Within r²SCAN + SOC, rock-salt InN (Fm-3m) (remark: The undoped crystal's own electrons and holes change the coefficient by 10 μV/K or more up to 10¹⁹ per cm³ at 600 K and up to 10²⁰ at 900 K, and the second set's often at heavier doping and lower temperature too. Those values, of which some even have their sign reversed, hang on the gap, and on giving electrons and holes the same relaxation time. r2SCAN usually makes a gap too narrow. HSE06 gives these bands a gap of 0.96 eV) is found to have an intrinsic σ/τ at room temperature of 0.0024 ×10¹⁸ per Ω m s, an intrinsic σ/τ at 600 K of 0.31 ×10¹⁸ per Ω m s and an intrinsic σ/τ at 900 K of 1.7 ×10¹⁸ per Ω m s. Within HSE06 + SOC, CsGa3 (I-4m2) is found to have an a-axis electrical conductivity per relaxation time σ/τ of the undoped material at room temperature of 0.0017 ×10¹⁸ per Ω m s, an a-axis electrical conductivity per relaxation time σ/τ of the undoped material at 600 K of 0.32 ×10¹⁸ per Ω m s, an a-axis electrical conductivity per relaxation time σ/τ of the undoped material at 900 K of 2.2 ×10¹⁸ per Ω m s, an undoped conductivity σ along lattice vector c divided by scattering time τ at room temperature of 0.00056 ×10¹⁸ per Ω m s, an undoped conductivity σ along lattice vector c divided by scattering time τ at 600 K of 0.11 ×10¹⁸ per Ω m s and an undoped conductivity σ along lattice vector c divided by scattering time τ at 900 K of 0.76 ×10¹⁸ per Ω m s. Within r²SCAN + SOC, AgIn2SbTe2 (I-4m2) (remark: The undoped crystal's own electrons and holes change the coefficient by 10 μV/K or more up to 10¹⁹ per cm³ at 300 K, up to 10¹⁹ at 600 K and up to 10²⁰ at 900 K, and the second set's often at heavier doping and lower temperature too. Those values, of which some even have their sign reversed, hang on the gap, and on giving electrons and holes the same relaxation time. r2SCAN usually makes a gap too narrow. HSE06 gives these bands a gap of 0.28 eV) is found to have an intrinsic σ/τ at room temperature of 0.31 ×10¹⁸ per Ω m s, an intrinsic σ/τ at 600 K of 0.96 ×10¹⁸ per Ω m s and an intrinsic σ/τ at 900 K of 1.9 ×10¹⁸ per Ω m s. Within HSE06 + SOC, ZrCuSiP (P4/nmm) is found to have an intrinsic σ/τ at room temperature of 240 ×10¹⁸ per Ω m s, an intrinsic σ/τ at 600 K of 240 ×10¹⁸ per Ω m s and an intrinsic σ/τ at 900 K of 230 ×10¹⁸ per Ω m s. Within r²SCAN + SOC, CaSn5Se6 (C2/m) (remark: The undoped crystal's own electrons and holes change the coefficient by 10 μV/K or more up to 10¹⁹ per cm³ at 600 K and up to 10¹⁹ at 900 K, and the second set's often at heavier doping and lower temperature too. Those values hang on the gap, and on giving electrons and holes the same relaxation time. r2SCAN usually makes a gap too narrow. HSE06 gives these bands a gap of 0.35 eV) is found to have an intrinsic conductivity normalised by the scattering time τ along the axis of highest σ at room temperature of 0.012 ×10¹⁸ per Ω m s, an intrinsic conductivity normalised by the scattering time τ along the axis of highest σ at 600 K of 0.39 ×10¹⁸ per Ω m s, an intrinsic conductivity normalised by the scattering time τ along the axis of highest σ at 900 K of 1.9 ×10¹⁸ per Ω m s, an undoped electrical conductivity over relaxation time along the second principal axis at room temperature of 0.0096 ×10¹⁸ per Ω m s, an undoped electrical conductivity over relaxation time along the second principal axis at 600 K of 0.32 ×10¹⁸ per Ω m s and an undoped electrical conductivity over relaxation time along the second principal axis at 900 K of 1.6 ×10¹⁸ per Ω m s. 2H-MoSeS (P63mc) was studied in HSE06 + SOC, where its a-axis electrical conductivity per relaxation time σ/τ of the undoped material at 900 K equals 0.0029 ×10¹⁸ per Ω m s and its undoped conductivity σ along lattice vector c divided by scattering time τ at 900 K equals 0.0023 ×10¹⁸ per Ω m s. Within HSE06 + SOC, Ca2ZnPN (P21/m) is found to have an intrinsic σ/τ at 900 K of 0.00037 ×10¹⁸ per Ω m s. In2SiTe (I-42d) was studied in r²SCAN + SOC (remark: The undoped crystal's own electrons and holes change the coefficient by 10 μV/K or more up to 10¹⁸ per cm³ at 900 K, and the second set's often at heavier doping and lower temperature too. Those values hang on the gap, and on giving electrons and holes the same relaxation time. r2SCAN usually makes a gap too narrow. HSE06 gives these bands a gap of 0.98 eV), where its a-axis electrical conductivity per relaxation time σ/τ of the undoped material at 600 K equals 0.0022 ×10¹⁸ per Ω m s, its a-axis electrical conductivity per relaxation time σ/τ of the undoped material at 900 K equals 0.047 ×10¹⁸ per Ω m s, its undoped conductivity σ along lattice vector c divided by scattering time τ at 600 K equals 0.0019 ×10¹⁸ per Ω m s and its undoped conductivity σ along lattice vector c divided by scattering time τ at 900 K equals 0.042 ×10¹⁸ per Ω m s.